{"formula": "Nd₃HO₄", "sg": "Pmma, no. 51", "xc": "hybrid DFT (HSE06)", "remark": "4f levels left out", "calculated Eg [eV]": 2.9}